First-principles data

With GGA-PBE, we obtain for the Ti-V compound TiV12 in I4/m a unit cell volume of 357.0 Å³ and a number of formula units Z of 2.
With r²SCAN+rVV10, we obtain for the lithium lanthanum arsenide Li2LaAs2 in P4/nmm a cell volume of 193.3 Å³ and a number of formula units Z of 2.
With r²SCAN, we obtain for LaTaN2Se in P4mm a cell volume V of 95.04 Å³ and a number of atoms in the cell of 5.
With r²SCAN, we obtain for Zn3(BO3)2 in P-1 a unit-cell volume (Z = 4) of 496.8 Å³.